DFT results

| Crystal | Symmetry | System | Method | Remark | Result |
|---|---|---|---|---|---|
| tetragonal TiBaO3 | P4mm, #99 | La substituting for Ti (La_Ti) | HSE06 | further charges may be stable; By its imaginary polar vibration the perfect crystal would distort at 0 K, and these numbers are for the undistorted form | ZPL position for electron capture by a center of charge 0 3.00 eV; E_rel (e⁻ capture at q = 0) 1.24 eV; mean phonon energy Eph for capture of an electron by the 0 charge state 56 meV; lower bound on the HR factor for electron capture at charge 0 22.2; configuration-coordinate crossing-point barrier for electron capture by the 0 charge state 0.62 eV; free-to-bound emission peak (radiative electron capture, initial q = 0) 1.76 eV |
| YCuSe2 | C2/m | Ni on Cu's site | r2SCAN with HSE06 band edges | - | ZPL for capture of a valence-band hole (initial charge state -1) 1.14 eV; reorganization energy for hole capture by the q = -1 defect 0.23 eV; mean phonon energy Eph for capture of a hole by the -1 charge state 21 meV; Huang–Rhys factor S (lower bound, hole capture, q = -1) 11.2; classical hole capture barrier (q = -1) 0.88 eV; peak photon energy emitted if hole capture by the -1 charge state is radiative 0.90 eV |
| C10H16N2O7 | P1, #1 | H vacancy (V_H), crystallographic site 1a located at 0.67, 0.71, 0.48 | r2SCAN+rVV10 with HSE06 band edges | further charges may be stable | ZPL position for electron capture by a center of charge +1 2.62 eV; configuration-coordinate crossing-point barrier for electron capture by the +1 charge state 0.02 eV |
| PdCa4N2 | Cmcm, #63 | Ca vacancy (V_Ca), 8f (0, 0.26, 0.6) | r2SCAN with HSE06 band edges | further charges may be stable | ZPL position for electron capture by a center of charge +1 0.47 eV; E_rel (e⁻ capture at q = +1) 0.59 eV; mean phonon energy Eph for capture of an electron by the +1 charge state 19 meV; lower bound on the HR factor for electron capture at charge +1 30.3; configuration-coordinate crossing-point barrier for electron capture by the +1 charge state 0.01 eV |
| Ba3AlB3O9 | R-3, #148 | Mg substituting for Al (Mg_Al), crystallographic site 3a located at 0, 0, 0 | r2SCAN with HSE06 band edges | further charges may be stable | ZPL position for electron capture by a center of charge 0 5.11 eV; E_rel (e⁻ capture at q = 0) 1.19 eV; mean phonon energy Eph for capture of an electron by the 0 charge state 82 meV; lower bound on the HR factor for electron capture at charge 0 14.4; configuration-coordinate crossing-point barrier for electron capture by the 0 charge state 3.24 eV; free-to-bound emission peak (radiative electron capture, initial q = 0) 3.93 eV |
| Al3InP4 | P-43m, #215 | P vacancy (V_P) | r2SCAN with HSE06 band edges | - | ZPL for capture of a valence-band hole (initial charge state 0) 1.63 eV; reorganization energy for hole capture by the q = 0 defect 0.39 eV; mean phonon energy Eph for capture of a hole by the 0 charge state 27 meV; Huang–Rhys factor S (lower bound, hole capture, q = 0) 14.4; classical hole capture barrier (q = 0) 1.00 eV; peak photon energy emitted if hole capture by the 0 charge state is radiative 1.24 eV |
| WCaBa2O6 | I4/m, #87 | La substituting for Ca (La_Ca) | r2SCAN with HSE06 band edges | further charges may be stable | ZPL for capture of a valence-band hole (initial charge state 0) 3.93 eV; reorganization energy for hole capture by the q = 0 defect 0.77 eV; mean phonon energy Eph for capture of a hole by the 0 charge state 83 meV; Huang–Rhys factor S (lower bound, hole capture, q = 0) 9.3; classical hole capture barrier (q = 0) 3.24 eV; peak photon energy emitted if hole capture by the 0 charge state is radiative 3.16 eV |
| VTa9O25 | I-4, #82 | N substituting for O (N_O), at (x, y, z) = (0.06, 0.43, 0.49), Wyckoff 8g | r2SCAN with HSE06 band edges | further charges may be stable | ZPL position for electron capture by a center of charge 0 2.30 eV; E_rel (e⁻ capture at q = 0) 1.13 eV; mean phonon energy Eph for capture of an electron by the 0 charge state 73 meV; lower bound on the HR factor for electron capture at charge 0 15.4; configuration-coordinate crossing-point barrier for electron capture by the 0 charge state 0.30 eV; free-to-bound emission peak (radiative electron capture, initial q = 0) 1.16 eV |
| ZnMgSe2 | Pmn21, #31 | Se self-interstitial (Se_i) | r2SCAN+rVV10 with HSE06 band edges | - | ZPL position for electron capture by a center of charge +1 2.52 eV; E_rel (e⁻ capture at q = +1) 0.44 eV; free-to-bound emission peak (radiative electron capture, initial q = +1) 2.08 eV; FWHM at 300 K of the luminescence from electron capture by a centre of charge +1 0.36 eV |
| Ba3Sb2O | Pbam, #55 | N substituting for O (N_O) | r2SCAN+rVV10 with HSE06 band edges | further charges may be stable | ZPL position for electron capture by a center of charge 0 0.53 eV; E_rel (e⁻ capture at q = 0) 0.35 eV; mean phonon energy Eph for capture of an electron by the 0 charge state 25 meV; configuration-coordinate crossing-point barrier for electron capture by the 0 charge state 0.02 eV |
| VNaO2F2 | P21, #4 | F vacancy (Vac_F), crystallographic site 2a located at 0.36, 0.5, 0.24 | r2SCAN with HSE06 band edges | further charges may be stable | ZPL for capture of a valence-band hole (initial charge state 0) 2.51 eV; reorganization energy for hole capture by the q = 0 defect 0.83 eV; mean phonon energy Eph for capture of a hole by the 0 charge state 86 meV; classical hole capture barrier (q = 0) 0.84 eV; peak photon energy emitted if hole capture by the 0 charge state is radiative 1.67 eV; full width at half maximum of the emission band at 300 K for hole capture at charge 0 0.65 eV |
| zinc-blende GaAs | F-43m, #216 | Ni substituting for Ga (Ni_Ga) | r2SCAN with HSE06 band edges | - | ZPL position for electron capture by a center of charge 0 0.97 eV; E_rel (e⁻ capture at q = 0) 0.19 eV; mean phonon energy Eph for capture of an electron by the 0 charge state 21 meV; lower bound on the HR factor for electron capture at charge 0 9.0; configuration-coordinate crossing-point barrier for electron capture by the 0 charge state 0.80 eV; free-to-bound emission peak (radiative electron capture, initial q = 0) 0.78 eV |
| Al3CuP2Se2 | P-4m2, #115 | Se vacancy (V_Se) | r2SCAN with HSE06 band edges | - | ZPL for capture of a valence-band hole (initial charge state -1) 1.14 eV; reorganization energy for hole capture by the q = -1 defect 0.20 eV; mean phonon energy Eph for capture of a hole by the -1 charge state 33 meV; classical hole capture barrier (q = -1) 1.11 eV; peak photon energy emitted if hole capture by the -1 charge state is radiative 0.94 eV; full width at half maximum of the emission band at 300 K for hole capture at charge -1 0.25 eV |
| Al8SbAs7 | F-43m | O on As's site, site 24g at 0.5 0.25 0.25 | r2SCAN with HSE06 band edges | further charges may be stable | ZPL for capture of a valence-band hole (initial charge state -1) 0.90 eV; reorganization energy for hole capture by the q = -1 defect 0.69 eV |
| wollastonite (CaSiO3) | P-1, #2 | Ca self-interstitial (Ca_i) | r2SCAN with HSE06 band edges | further charges may be stable | ZPL for capture of a valence-band hole (initial charge state +1) 5.68 eV; reorganization energy for hole capture by the q = +1 defect 1.35 eV; peak photon energy emitted if hole capture by the +1 charge state is radiative 4.33 eV; full width at half maximum of the emission band at 300 K for hole capture at charge +1 0.73 eV |
| Cd7HgTe8 | F-43m, #216 | Te-on-Hg antisite defect (Te_Hg) | HSE06 | further charges may be stable | ZPL position for electron capture by a center of charge +1 0.91 eV; E_rel (e⁻ capture at q = +1) 0.39 eV; mean phonon energy Eph for capture of an electron by the +1 charge state 14 meV; lower bound on the HR factor for electron capture at charge +1 26.6; configuration-coordinate crossing-point barrier for electron capture by the +1 charge state 0.18 eV; free-to-bound emission peak (radiative electron capture, initial q = +1) 0.53 eV |